Computed values

Q: What does rigid-ion Morse (force field) give for ordered Ba$_{0.25}$Sr$_{0.5}$Ca$_{0.25}$O (space group P4/mmm, no. 123)?
A: The cell volume V is 138.0 Å³ and the number of atoms in the cell is 8.

Task: estimate the PET-MAD-S 1.6 (machine-learned potential) result for C2 Pb2 Ti1 Zr3 (space group P3m1, no. 156).
Answer: conventional cell volume 143.3 Å³ and number of formula units Z 1

Task: estimate the DFT-LDA result for pyrochlore indium germanate.
Answer: volume of the conventional unit cell 903.2 Å³ and number of atoms in the cell 88

Task: estimate the DFT (PBEsol) result for Cd1 Pt3 (space group Pm$\bar{3}$m, no. 221).
Answer: cell volume V (4 atoms) 63.09 Å³ and volume per atom 15.77 Å³